1. GeHfNi (Pnma): DFT-PBEsol net magnetic moment 0.00 μB/atom
2. Sc4RhIn (P4/mmm), on the lattice of Hf4RhIn: DFT-PBEsol net magnetic moment 0.32 μB/atom
3. FeCo (R-3m): PBEsol+SOC net magnetic moment 1.94 μB/atom; vs observed: FeCo (phase not stated): saturation moment per atom 2.4 μB (293 K)
4. Sr2CuCrO3S (P4/nmm): DFT-r2SCAN net magnetic moment 0.00 μB/atom
5. RaLu2O4 (Cmcm): PBE0 net magnetic moment 0.00 μB/atom
6. Ni4PtSr (P-6m2): OFR2 net magnetic moment 0.36 μB/atom
7. CrN2W (Amm2): DFT-r2SCAN net magnetic moment 0.00 μB/atom
8. GeNi2Zn2 (P-3m1): DFT-PBEsol net magnetic moment 0.00 μB/atom
9. F8KPu2 (C2/m): DFT-r2SCAN net magnetic moment 0.82 μB/atom
10. BaLaFe2O6 (Fm-3m): r2SCAN+U net magnetic moment 0.00 μB/atom
11. Cr2LuO8Y (F222): r2SCAN+U net magnetic moment 0.17 μB/atom
12. TaFeIr2 (P4/mmm): DFT-r2SCAN net magnetic moment 0.00 μB/atom
13. CuF6Mg2 (P42/mnm): DFT-r2SCAN net magnetic moment 0.00 μB/atom
14. Mn3Sn(10-10) (P63/mmc), 4.6 Å film: DFT-r2SCAN net magnetic moment 2.94 μB/atom
15. Hg3NpSe2Cl6 (C2/m): r2SCAN+rVV10 net magnetic moment 0.25 μB/atom
16. Ca2Cl31Dy15I16 (P1): optB86b-vdW (remark: 4f moments left out) net magnetic moment 0.00 μB/atom